Simulation summary

niobium indium carbide MAX phase by r²SCAN -> unit-cell volume 126.7 Å³, number of formula units Z 2, volume per atom 15.83 Å³
SnICl [P21/c] by HSE06+D3 -> unit-cell volume (12 atoms) 360.2 Å³
monoclinic KNH4O [C2/m] by r²SCAN+rVV10 -> unit-cell volume 291.8 Å³, number of atoms in the cell 28
monoclinic Ge3Si5 [Cm] by PET-MAD-S 1.6 (machine-learned potential) -> unit-cell volume (16 atoms) 337.1 Å³
orthorhombic PdNi3N [Cmmm] by r²SCAN -> unit-cell volume 214.2 Å³, number of atoms in the cell 20
NaCl-type barium oxide by PET-OMat-S (machine-learned potential) -> unit-cell volume (Z = 4) 176.6 Å³
δ-titanium hydride [Fm-3m] by optB88-vdW -> unit-cell volume (12 atoms) 86.28 Å³
rhombohedral Ti4SiC5 [R3m] by r²SCAN+rVV10 -> unit-cell volume (hexagonal axes) 354.4 Å³, number of formula units Z 3
Y6In3O [Cmc21] by r²SCAN -> unit-cell volume 1094 Å³, number of formula units Z 4
monoclinic K2RbCsI4 [P2/m] by r²SCAN+rVV10 -> unit-cell volume 383.2 Å³, number of atoms in the cell 8
trigonal W2HfSe8 [P-3m1] by HSE06+D3 -> unit-cell volume 326.9 Å³, number of formula units Z 1
Ce10S19 [P42/n] by r²SCAN -> unit-cell volume 1327 Å³, number of atoms in the cell 58
4H-silicon carbide by GGA-PBEsol -> unit-cell volume 82.63 Å³, number of atoms in the cell 8, volume per atom 10.33 Å³
monoclinic Al3InSb2As2 [Cm] by LDA -> unit-cell volume 424.1 Å³, number of formula units Z 2
orthorhombic NbNaSiO5 [Pnma] by r²SCAN -> unit-cell volume (32 atoms) 400.0 Å³
WNi [R-3m] by GGA-PBEsol -> unit-cell volume (hexagonal axes) 80.08 Å³, number of atoms in the cell 6
BaAu4Bi12 [Im-3] by r²SCAN+rVV10 -> unit-cell volume 1050 Å³, number of atoms in the cell 34, volume per atom 30.88 Å³
WTiMo2Te8 [P3m1] by LDA -> unit-cell volume 295.4 Å³, number of formula units Z 1
tetragonal Ti5SbTe2 [I4/mcm] by r²SCAN -> unit-cell volume (Z = 4) 593.3 Å³, volume per atom 18.54 Å³
rhombohedral ZrScN2 [R-3m] by r²SCAN+rVV10 -> unit-cell volume (hexagonal axes, 12 atoms) 139.7 Å³
orthorhombic BaF2·H2O [Imm2] by r²SCAN+rVV10 -> unit-cell volume (12 atoms) 145.1 Å³
Mg5ZnSe6 [R3] by r²SCAN+D4 -> unit-cell volume (hexagonal axes, Z = 3) 915.6 Å³
TiSn3S8 [P3m1] by rev-vdW-DF2 -> unit-cell volume (12 atoms) 267.3 Å³, volume per atom 22.27 Å³
monoclinic SbAs3Se2Te4 [Pm] by HSE06+D3 -> unit-cell volume 271.7 Å³, number of formula units Z 1, volume per atom 27.17 Å³
tetragonal Zn2Cu2CaB [P4/mmm] by PET-OMat-S (machine-learned potential) -> unit-cell volume 92.36 Å³, number of atoms in the cell 6
orthorhombic Al2Zn [Pnma] by r²SCAN -> unit-cell volume 187.0 Å³, number of atoms in the cell 12
orthorhombic Cu2Ge [Pnma] by SevenNet-l3i5 (machine-learned potential) (remark: doubtful: it relaxed to a cell whose proportions differ from the given one's by over 8%) -> unit-cell volume 162.4 Å³, number of atoms in the cell 12
tetragonal Pb2F7 [I4/m] by r²SCAN+rVV10 -> unit-cell volume 550.1 Å³, number of formula units Z 4, volume per atom 15.28 Å³
tetragonal NbTa2 [I4/mmm] by r²SCAN -> unit-cell volume (Z = 2) 108.2 Å³
monoclinic Bi2Ag2Pd5 [C2/m] by r²SCAN -> unit-cell volume 328.0 Å³, number of atoms in the cell 18
triclinic Ga4InAlP3As3 [P1] by PET-OMat-S (machine-learned potential) -> unit-cell volume 277.8 Å³, number of atoms in the cell 12, volume per atom 23.15 Å³
TiRuFeAl [I-4m2] by GGA-PBEsol -> unit-cell volume (8 atoms) 103.3 Å³, volume per atom 12.91 Å³